With PET-OMAD-S (machine-learned potential), we obtain for orthorhombic ordered SrZn0.5Hg1.5Al2 in Amm2, orthorhombic an energy of formation of -0.36 eV per atom. With r²SCAN with HSE06 band edges, we obtain for a selenium vacancy in orthorhombic CaGa2Se4 in Fddd, orthorhombic (Wyckoff position 32h (0.0, 0.25, 0.66), at the chemical potential limit most favourable to the defect) (remark: further charges may be stable) a formation energy with Fermi level at valence band top (charge +2) of -0.39 eV, a formation energy with Fermi level at valence band top (charge +1) of 1.44 eV, a formation energy with Fermi level at valence band top (charge 0) of 2.10 eV, a formation energy with Fermi level at valence band top (charge -1) of 4.38 eV and a formation energy with Fermi level at valence band top (charge -2) of 6.83 eV. With r²SCAN+rVV10 shifted to the HSE06 gap, we obtain for monoclinic C5H4CuNS in C2/c, monoclinic a refractive index at 589 nm (at 25° from c) of 2.05, a refractive index at 589 nm (at 14° from a) of 2.30 and a refractive index at 589 nm (along b) of 2.35. Calculations on triclinic K3NpZr2Te6 in P-1, triclinic with r²SCAN+rVV10 yield a mean Bader basin volume (K) of 21.9 Å³, a mean Bader basin volume (Np) of 23.5 Å³, a mean Bader basin volume (Zr) of 16.8 Å³ and a mean Bader basin volume (Te) of 45.5 Å³. Calculations on monoclinic RbTiSnCl6 in C2, monoclinic with r²SCAN+U+rVV10 shifted to the HSE06 gap yield a refractive index at long wavelengths of 1.84, an electronic permittivity of 3.38, a refractive index at 589 nm of 1.91, a birefringence at long wavelengths of 0.140, a birefringence at 589 nm of 0.194 and a Abbe number of 13. With r²SCAN + SOC, we obtain for monoclinic Rb3Zr2P5S18 in Cc, monoclinic a valence spin splitting of 0.00 meV and a conduction spin splitting of 0.00 meV. With PET-OMAD-S (machine-learned potential), we obtain for trigonal MgCdZn4Se6 in P3m1, trigonal an energy of formation of -0.73 eV per atom. Calculations on orthorhombic KPdPaSe3 in Cmcm, orthorhombic with r²SCAN+rVV10 shifted to the HSE06 gap yield a refractive index at long wavelengths of 2.87, an electronic permittivity of 8.23, a refractive index at 589 nm of 4.00, a birefringence at long wavelengths of 0.630, a birefringence at 589 nm of 2.397 and an onset of direct absorption at 1 per μm of 1.74 eV. With DFT (r2SCAN), we obtain for a Cd/AlGaN2(000-1) Schottky contact an interface energy of 1.65 J/m². Calculations on the orthorhombic AgNO3 (001) surface in P21212, orthorhombic (15.3-Å-thick slab) with DFT (r2SCAN) yield a surface ionization energy of 6.69 eV. With DFT (r2SCAN), we obtain for the Mössbauer signal from 119Sn nuclei in hexagonal Zr4SnN3 in P63/mmc, hexagonal an isomer shift against CaSnO3 or SnO2 (Sn) of 2.06 mm/s, a quadrupole splitting (Sn) of 2.30 mm/s, a field gradient Vzz (Sn) of -27.8 ×10²¹ V/m² and a field gradient's asymmetry (Sn) of 0.00. With DFT (r2SCAN), we obtain for ScIn3S6 in P21/m an electron density of states mass of 1.7 m_e, an effective density of conduction states at 300 K of 5.3e+19 per cm³, a distance to the next conduction band of 0.23 eV, a hole mass of 1.6 m_e, a hole density of states mass of 3.0 m_e and an effective density of valence states at 300 K of 1.3e+20 per cm³. With r²SCAN+rVV10 with HSE06 band edges, we obtain for CaCd2P2(10-11) deposited on BaMg2Sb2(0001), lattice match 2 a valence offset (film less substrate) of -0.230 eV and a conduction offset (film less substrate) of 0.222 eV. With r²SCAN+rVV10, we obtain for AuBi2Se in R-3m a nearest neighbours (Au–Bi) of 2.90 Å and a nearest neighbours (Bi–Se) of 3.06 Å. With DFT (r2SCAN), we obtain for orthorhombic PtP2O6 in Pmna, orthorhombic a mean phonon frequency (Pt) of 142 cm-1, a mean phonon frequency (P) of 635 cm-1 and a mean phonon frequency (O) of 562 cm-1. With hybrid DFT (HSE06), we obtain for rhombohedral RbZn2In2F7 in R32, rhombohedral a calculated least direct gap of 2.95 eV and a calculated band gap with spin-orbit coupling of 2.14 eV. Calculations on an oxygen vacancy in triclinic Bi4Ta2O11 in P-1, triclinic (2i Wyckoff site with reduced coordinates (0.48, 0.45, 0.69)) with r²SCAN with HSE06 band edges (remark: further charges may be stable) yield a transition level above valence band (+2/0) of 2.77 eV and a transition level below conduction band (+2/0) of 1.29 eV. Calculations on cubic VRuIrGa in F-43m, cubic with MACE-MPA-0 (machine-learned potential) yield an energy of formation of -0.45 eV per atom. With DFT (r2SCAN), we obtain for monoclinic PbZn3S2Se2 in Pm, monoclinic (with the lattice vectors of HgZn3S2Se2) a lowest optical phonon at the zone centre (negative if imaginary) of 26.18 cm⁻¹. Calculations on AuSbO2 in R-3m with DFT (LDA) (remark: doubtful: it includes the strain energy of another functional's geometry) yield an energy of formation of -0.73 eV per atom. With DFT (r2SCAN), we obtain for tetragonal VFe4Ir15 in P4/mmm, tetragonal a sizes of spin moments (with spin-orbit coupling, Fe) of 3.22 μB. With r²SCAN and HSE06, we obtain for monoclinic CaCoN3 in C2/m, monoclinic an electronic permittivity of 6.52, an ionic permittivity of 4.48, a refractive index of 2.55, a birefringence of 1.485, a reflectance below the gap of 0.191 and an electronic polarisability of 11.4 Å³ per formula unit. Calculations on MgSiAs2(110) on AgGaSe2(110), lattice match 2 with r²SCAN+rVV10 yield a work of separation of 0.76 J/m², a shortest distance across of 2.36 Å and an interface dipole of -0.19 eV. With DFT (r2SCAN), we obtain for orthorhombic ZnAl3 in Cmmm, orthorhombic a permittivity at 633 nm (ε1) of -43 and a permittivity at 633 nm (ε2) of 39. Calculations on orthorhombic CaAg6Ga6 in Immm, orthorhombic with DFT (r2SCAN) yield a unscreened plasma energy of free electrons of 5.38 eV, a least unscreened plasma energy over polarisations of 5.03 eV, a lowest plasmon of 11.78 eV, a plasmonic quality −ε1/ε2 at 633 nm of 0.89, a sunlight absorbed by an opaque piece of 24 % and a daylight through a 10 nm film of 20 %. With DFT (r2SCAN), we obtain for the (100) surface of perovskite YTiO3 in Pnma (ending in 2 O over Y) an outer atoms move out from slab middle (O) of -0.22 Å. Calculations on monoclinic CuRuTeO6 in C2/c, monoclinic (at 600 kelvin) with DFT (r2SCAN) yield a frequency below which heat is carried in 100 nm grains (50%) of 75 cm-1 and a frequency below which heat is carried in 100 nm grains (90%) of 260 cm-1. With r²SCAN with hybrid band edges, we obtain for the amorphous Y2O3/Si insulator-semiconductor interface (remark: a learned potential made the glass; this method failed its lab check) an electron barrier of 1.638 eV and a hole barrier of 2.708 eV. In experiments on the interface of Si with Y2O3, the conduction band offset is 3.3 eV (in size, film, XPS) and the valence band offset is 1.6 eV (in size, film, XPS). Calculations on S on Ge's site in GeSb4S7 in P21/m with hybrid DFT (HSE06) (remark: further charges may be stable) yield a transition level above valence band (+2/0) of 0.35 eV and a transition level below conduction band (+2/0) of 1.28 eV. Calculations on La4BiAsTe2 in P2/m with r²SCAN+rVV10 yield a bulk modulus of 60 GPa. Calculations on CaCo4P2 in P42/mnm with DFT (r2SCAN) yield a nearest neighbours (Co–P) of 2.29 Å and a nearest neighbours (Ca–P) of 2.75 Å. With r²SCAN+rVV10, we obtain for triclinic C13H8BrClFNO in P-1, triclinic a nearest neighbours (H–O) of 1.03 Å, a nearest neighbours (C–H) of 1.08 Å, a nearest neighbours (C–N) of 1.29 Å, a nearest neighbours (C–O) of 1.33 Å, a nearest neighbours (C–F) of 1.35 Å and a nearest neighbours (C–C) of 1.38 Å.